Simulation summary

compound & space group & theory & energy above the convex hull [meV atom⁻¹] & E_coh per atom [eV per atom] & ρ [g/cm^3] \\
\hline
Ba4OBr6 & P63mc & r²SCAN+rVV10 & 0.0 & 4.55 & 4.78 \\
Cu7PSe6 & P213 & r²SCAN & 79 & 3.39 & 6.18 \\